DFT results

According to r2SCAN on a learned potential's paths, vacancy-mediated O self-diffusion in tetragonal zirconium(IV) oxide (ion charge: -2, path: the easiest that leads in all three directions) has an E_m (3D) of 0.78 eV. According to r2SCAN on a learned potential's paths, Ag migration by the vacancy mechanism in Ag2GeS3 [Cmc21] (charge: 1, path: the easiest that leads in all three directions) has an E_m (3D) of 0.39 eV. At the r2SCAN on a learned potential's paths level, vacancy-mediated Fe self-diffusion in CuAl2-type iron hemiboride (path: the easiest that leads in all three directions) shows an E_m (3D) of 1.85 eV. At the r2SCAN on a learned potential's paths level, migration of the Zn interstitial in orthorhombic SrZn2 [Imma, #74] (path: the easiest that leads in all three directions) shows an E_m (3D) of 0.31 eV. According to r2SCAN on a learned potential's paths, vacancy-mediated Sc self-diffusion in scheelite-type scandium orthovanadate (ion charge: 3, path: the easiest that leads in all three directions) has an E_m (3D) of 2.69 eV. According to r2SCAN+rVV10 on a learned potential's paths, migration of the F interstitial in tetragonal Ba5Sb3F [I4/mcm, #140] (ion charge: -1, path: the easiest that leads in all three directions) has an E_m (3D) of 1.72 eV.